{"formula": "tetragonal MgAu14Ga", "sg": "P4/mmm, #123", "xc": "r2SCAN", "ε2^inter(3 eV)": 9.2, "ε2^inter(5 eV)": 4.7}
{"formula": "trigonal ScMgAu2Ga2", "sg": "P-3m1, #164", "xc": "r2SCAN", "ε2^inter(3 eV)": 15, "ε2^inter(5 eV)": 6.7}
{"formula": "tetragonal MgNi2Ga2", "sg": "P4/mbm, #127", "xc": "r2SCAN", "ε2^inter(0.5 eV)": 42, "ε2^inter(0.75 eV)": 59, "ε2^inter(1 eV)": 35, "ε2^inter(1.25 eV)": 23, "ε2^inter(1.5 eV)": 20, "ε2^inter(2 eV)": 18}
{"formula": "hexagonal Ba5Ga5Sb", "sg": "P-6m2, #187", "xc": "r2SCAN", "ε2^inter(3 eV)": 14, "ε2^inter(5 eV)": 4.7}